We ran HSE06 on ordered Ba<sub>0.75</sub>Sr<sub>0.25</sub>Se<sub>0.75</sub>Te<sub>0.25</sub> (space group Pmmm, orthorhombic) (remark: doubtful: it includes the strain energy of another functional's geometry) and found that its ΔE<sub>mix</sub> vs. Pmmm Ba<sub>4</sub>Se<sub>3</sub>Te and Pmmm Sr<sub>4</sub>Se<sub>3</sub>Te is 12.56 meV/atom.